Computed values

| crystal | symmetry | theory | result |
|---|---|---|---|
| zinc-blende GaAs | F-43m | GFN1-xTB (tight binding) | cell volume V 192.8 Å³; number of atoms in the cell 8; volume per atom 24.10 Å³ |
| TaHf2MoCo2 | Fmm2 | hybrid DFT (HSE06) | cell volume V (24 atoms) 378.2 Å³ |
| In2Li2GeSe6 | Cc | r²SCAN+rVV10 | cell volume V (Z = 4) 1135 Å³ |
| Bi2BaO6 | P-31m | DFT-PBEsol | cell volume V 155.8 Å³; number of formula units Z 1 |
| SrHf4N6 | Cmcm | DFT (r2SCAN) | cell volume V 574.6 Å³; number of formula units Z 4 |
| AlB2-type MnB2 | - | DFT (r2SCAN) | cell volume V (Z = 1) 23.62 Å³ |
| CuRbBr6 | P-1 | r²SCAN+rVV10 | cell volume V (8 atoms) 239.2 Å³; volume per atom 29.90 Å³ |
| AlMg4Sr | Pmma | DFT (r2SCAN) | cell volume V 317.0 Å³; number of atoms in the cell 12 |